With r2SCAN meta-GGA, we obtain for Fe₀.₆₉Zr₀.₁₉Sc₀.₁₂ metallic glass (remark: a learned potential made the glass) a phonon entropy at room temperature of 3.94 k_B per atom and a vibrational zero-point energy of 32.2 meV atom⁻¹.
With PBEsol+DMFT at 600 K with a fixed double counting, we obtain for CaNi₅ [#191] a DMFT magnetic-ion character of the band-edge states (lesser of the two edge values, 0 if there is no gap or a broad band defines it) of 0.00 % and an electronic heat capacity coefficient by DMFT of 42.6 mJ/(mol K²).
Calculations on AgAu₃Sn₃ [#148] with r2SCAN meta-GGA yield a hull distance of 59 meV atom⁻¹, a cohesion energy of 3.33 eV/atom, a total DOS at the Fermi energy of 0.34 per eV per atom, a bare Sommerfeld coefficient of 5.60 mJ/(mol K²), a mass density of 10.58 g/cc and a ΔHf (incl. SOC) of -0.056 eV/atom.
Calculations on C₂CuN₂Se₂ [#12] (under 0.5 GPa pressure) with PBEsol+DMFT yield a coefficient of the T-linear term in the electronic heat capacity of 7.119 mJ/(mol K²).